{"formula": "O6Ru2W", "sg": "P21/c", "xc": "DFT-r2SCAN", "density ρ [g/cm³]": 8.29, "E_hull (compound itself excluded from the hull) [meV per atom]": 21, "cohesive energy [eV/atom]": 5.78, "electronic density of states at the Fermi level N(E_F) [per eV per atom]": 0.19}
{"formula": "BaOZn", "sg": "Cmcm", "xc": "DFT-r2SCAN", "density ρ [g/cm³]": 6.23, "E_hull (compound itself excluded from the hull) [meV per atom]": 45, "cohesive energy [eV/atom]": 3.94, "electronic density of states at the Fermi level N(E_F) [per eV per atom]": 0.11}
{"formula": "Sc8Te", "sg": "I4/mmm", "xc": "DFT-r2SCAN", "density ρ [g/cm³]": 3.74}
{"formula": "ilmenite-type NaNbO3", "sg": "R-3", "xc": "DFT-PBEsol", "density ρ [g/cm³]": 4.25, "measured": "NaNbO3 (orthorhombic, Pbcm): density 4.55 g/cm³"}